First-principles data

When intermetallic MgAg$_{8}$Cd$_{3}$In$_{4}$ (#221) is calculated with r2SCAN, the cell volume V is 306.7 Å³ and the number of formula units Z is 1.
When BCl$_{5}$H$_{3}$NSiSn (#11) is calculated with MACE-MPA-0+D3(BJ) (machine-learned potential), the cell volume V is 518.1 Å³, the number of formula units Z is 2 and the volume per atom is 21.59 Å³.